Calculated properties

At the r2SCAN level, TaWSi<sub>4</sub> in P6<sub>4</sub>22 shows a net moment m per formula unit of 0.00 Bohr magnetons.
According to HSE06, K<sub>2</sub>TlPO<sub>4</sub> in Imm2 has a magnetic moment per formula unit of 0.00 μB.
According to r2SCAN, Rb4RhO4 in I4/m has a net moment m per formula unit of 0.00 Bohr magnetons.
At the r²SCANh level, MgHgTe<sub>2</sub> in R3m shows a magnetic moment of 0.00 μB per formula unit.
According to r²SCAN0, orthorhombic chromium monoarsenide (remark: in its own antiferromagnetic order) has a total magnetic moment of 0.00 μB/formula unit.
According to r2SCAN, Th2GeO6 in C2/c has a magnetic moment of 0.00 μB per formula unit.
At the optB88-vdW level, HfNbVTe6 in P3m1 (remark: another spin order may be lower) shows a magnetic moment per formula unit of 1.30 μB.
According to r2SCAN, MgZn2BeO4 in I-42m has a magnetic moment of 0.00 μB/formula unit.
According to r2SCAN, KZr<sub>4</sub>O<sub>3</sub> in R-3m has a magnetic moment of 0.00 μB/formula unit.
At the PBE+U level, AgFeF<sub>3</sub> in Pnma shows a magnetic moment of 0.00 μB per formula unit.
At the r²SCAN+rVV10 level, BaSrOTe in P4/nmm shows a total spin moment of 0.00 μB/formula unit.
At the PBEsol level, V<sub>2</sub>Fe<sub>3</sub>Co in P6<sub>3</sub>/mmc (remark: another spin order may be lower) shows a total magnetic moment of 1.41 μB per formula unit.
At the r2SCAN level, zinc-blende ZnSe in F-43m shows a total spin moment per formula unit of 0.00 μB.
According to r2SCAN, PdCu<sub>5</sub>Ga<sub>2</sub> in Pbam has a magnetic moment per formula unit of 0.00 μB.
At the r2SCAN level, MoCo2 in Immm (remark: another spin order may be lower) shows a net moment of 2.37 μB/formula unit.
At the r²SCAN+rVV10 level, ClO3F in R3m shows a magnetic moment of 0.00 μB per formula unit.
According to PBE, Mo<sub>2</sub>TiVO<sub>8</sub> in Pmmm (remark: another spin order may be lower) has a total spin moment per formula unit of 3.26 μB.
At the r²SCAN+rVV10 level, CdTe in I-43d shows a net magnetic moment of 0.00 μB/formula unit.
At the PBE level, chromium antimony trisulfide in Pnma shows a total magnetic moment of 0.00 μB/formula unit.
According to r2SCAN, Ti<sub>2</sub>Ir<sub>5</sub>Ga in P4/mmm has a total magnetic moment of 0.00 μB per formula unit.
According to HSE06, Sn2B3N3F4 in P1 has a total spin moment per formula unit of 0.00 μB.
According to r²SCAN+U+rVV10, Rb<sub>2</sub>AgFeBr<sub>6</sub> in Fm-3m has a total magnetic moment of 0.00 μB/formula unit.
According to r²SCAN+rVV10, RbSrI<sub>3</sub> in R-3 has a net moment per formula unit of 0.00 μB.
According to r2SCAN, MgFeAg<sub>2</sub> in I4/mmm has a total magnetic moment of 2.83 μB/formula unit.
At the r2SCAN level, Mg5ZrTa2N8 in C2/m shows a magnetic moment of 0.00 μB/formula unit.
At the r²SCAN+U+rVV10 level, MnFe<sub>4</sub>In<sub>5</sub>O<sub>15</sub> in Cmcm (remark: the magnetic order is undecided) shows a magnetic moment of 4.0 μB/formula unit.
According to r2SCAN, Ba<sub>3</sub>SnS<sub>5</sub> in Pnma has a net magnetic moment of 0.00 μB/formula unit.
According to LDA (VWN), Mn<sub>6</sub>GaSnC<sub>2</sub> in P4/mmm (remark: other calculations of this phase find no net moment) has a total spin moment per formula unit of 6.83 μB.
At the r²SCAN+rVV10 level, VNiPt<sub>2</sub> in P4/mmm shows a net moment m per formula unit of 1.12 Bohr magnetons.
According to r2SCAN, Hg<sub>2</sub>Zn<sub>2</sub>OF<sub>6</sub> in Fd-3m has a magnetic moment of 0.00 μB/formula unit.
According to r²SCAN+U, Ag4WO5 in I-4 has a net moment of 0.00 μB/formula unit.
At the PBE level, Rb<sub>2</sub>VF<sub>6</sub> in I4/mmm shows a magnetic moment of 1.00 μB per formula unit.